α-Ti [P63/mmc], -1.6% biaxial strain in the (0001) plane | GFN1-xTB (tight binding) | strain-induced change in total energy 8.114 meV atom⁻¹ | half-trace of the in-plane stress tensor (compression negative) -4.630 GPa
delafossite copper(I) gallium oxide, (0001) biaxial strain, ε = -1.2% | DFT (PBEsol) | strain-induced change in total energy 3.055 meV atom⁻¹ | half-trace of the in-plane stress tensor (compression negative) -3.619 GPa
6H-SiC [P63mc], +2.4% biaxial strain in the (11-20) plane, other dimensions held | DFT (PBEsol) | strain-induced change in total energy 20.43 meV atom⁻¹ | half-trace of the in-plane stress tensor (compression negative) 12.64 GPa
delafossite copper aluminum dioxide [R-3m], (0001) biaxial strain, ε = -3% | DFT-LDA | strain-induced change in total energy 21.49 meV atom⁻¹ | half-trace of the in-plane stress tensor (compression negative) -12.72 GPa
tetragonal Sn2GeSi [P-4m2], [001] axis strained by +3%, remaining dimensions unchanged | DFT (PBEsol) | strain-induced change in total energy 6.682 meV atom⁻¹
trigonal SrGaSiH [P3m1], (0001)-plane biaxial strain: +2%, cell clamped out of plane | DFT (PBEsol) | strain-induced change in total energy 8.015 meV atom⁻¹ | half-trace of the in-plane stress tensor (compression negative) 3.545 GPa
tetragonal BST 50/50 [P4/mmm], (110)-plane biaxial strain: +3.6%, cell clamped out of plane | PET-OMat-S (machine-learned potential) | strain-induced change in total energy 35.37 meV atom⁻¹ | half-trace of the in-plane stress tensor (compression negative) 11.28 GPa
tetragonal CsKHCl [P4mm], [001] axis strained by +2.4%, remaining dimensions unchanged | DFT (PBEsol) | strain-induced change in total energy 0.914 meV atom⁻¹ | tension-positive uniaxial stress 0.428 GPa
ZrTiO4 [C2/m], -1% biaxial strain in the (001) plane | PET-MAD-S 1.6+D3(BJ) (machine-learned potential) | strain-induced change in total energy 1.978 meV atom⁻¹ | half-trace of the in-plane stress tensor (compression negative) -2.432 GPa
Ge2Si [I41/amd], +3% biaxial strain in the (001) plane, other dimensions held | GFN1-xTB (tight binding) | strain-induced change in total energy 19.85 meV atom⁻¹ | half-trace of the in-plane stress tensor (compression negative) 4.105 GPa
Y2Sc5GaN8 [P4/mmm], -2% biaxial strain in the (001) plane | SevenNet-l3i5 (machine-learned potential) | strain-induced change in total energy 12.02 meV atom⁻¹ | half-trace of the in-plane stress tensor (compression negative) -8.305 GPa
trigonal MgCdHgSe3 [P3m1], (11-20) biaxial strain, ε = -0.8% | DFT (PBEsol) | strain-induced change in total energy 0.858 meV atom⁻¹ | half-trace of the in-plane stress tensor (compression negative) -0.568 GPa
Cu2O [Pn-3m], +1.5% biaxial strain in the (001) plane | DFT (PBEsol) | strain-induced change in total energy 0.722 meV atom⁻¹ | half-trace of the in-plane stress tensor (compression negative) 0.650 GPa
NbMoN2 [P-3m1], +3% uniaxial strain along [0001], other dimensions held | DFT (PBE) (remark: doubtful) | strain-induced change in total energy 20.99 meV atom⁻¹
rock-salt ZrC [Fm-3m], +2.25% biaxial strain in the (001) plane | PET-OMAD-S (machine-learned potential) | strain-induced change in total energy 20.99 meV atom⁻¹ | half-trace of the in-plane stress tensor (compression negative) 11.12 GPa
rhombohedral HgZnS2 [R3m], (0001) biaxial strain, ε = +3% | PBE+D3(BJ) | strain-induced change in total energy 11.53 meV atom⁻¹ | half-trace of the in-plane stress tensor (compression negative) 2.870 GPa
MnFePtNi [Pmmm], -2.4% biaxial strain in the (001) plane, other dimensions held | MACE-MPA-0 (machine-learned potential) | strain-induced change in total energy 17.96 meV atom⁻¹ | half-trace of the in-plane stress tensor (compression negative) -9.582 GPa
CuAu-ordered Ga2PAs, (001) biaxial strain, ε = -1% | r2SCAN meta-GGA | strain-induced change in total energy 1.893 meV atom⁻¹ | half-trace of the in-plane stress tensor (compression negative) -1.416 GPa
tetragonal ScInN2 [P4/mmm], strained +5.4% in shear between [001] and [110] | DFT (PBE) | strain-induced change in total energy 14.28 meV atom⁻¹ | tangential stress 6.895 GPa
wurtzite gallium monoarsenide, (0001) biaxial strain, ε = -0.75% | DFT (PBEsol) | strain-induced change in total energy 1.410 meV atom⁻¹ | half-trace of the in-plane stress tensor (compression negative) -1.278 GPa
Sn2SiGeSe8, 2D form, strained +2.4% along both in-plane axes | PW91 | strain-induced change in total energy 11.42 meV atom⁻¹ | average in-plane stress σ_2D (+ tensile, − compressive) 1.866 N/m
orthorhombic HgZn3Se2Te2 [Pmm2], (001) biaxial strain, ε = -1% | DFT (PBEsol) | strain-induced change in total energy 1.244 meV atom⁻¹ | half-trace of the in-plane stress tensor (compression negative) -0.645 GPa
monoclinic Ta3Nb2C5 [C2/m], (001) biaxial strain, ε = +2% | MACE-MPA-0 (machine-learned potential) | strain-induced change in total energy 18.92 meV atom⁻¹ | half-trace of the in-plane stress tensor (compression negative) 12.92 GPa
hexagonal H2CdO2, (0001)-plane biaxial strain: +2%, cell clamped out of plane | PBE+D3(BJ) | strain-induced change in total energy 3.632 meV atom⁻¹ | half-trace of the in-plane stress tensor (compression negative) 3.060 GPa